formula  space group  method  result
BeHgZn2Te4  I-4  PET-OMat-S (machine-learned potential)  cell volume V 468.1 Å³; number of formula units Z 2; volume per atom 29.26 Å³
BaHI  P4/nmm  PBE+D3(BJ)  cell volume V 172.5 Å³; number of formula units Z 2
Pb8Te  I4/mmm  r²SCAN  cell volume V 561.8 Å³; number of formula units Z 2
TiVGeSi3  C2  GGA-PBE  cell volume V 167.3 Å³; number of formula units Z 2; volume per atom 13.94 Å³